Computed values

RaBr₂ in P6̄2m by r2SCAN+rVV10 -> unit cell volume 322.3 Å³, number of atoms in the cell 9
VMn₃Ge₂C₂ in P3m1 by DFT-PBEsol -> unit cell volume (8 atoms) 87.24 Å³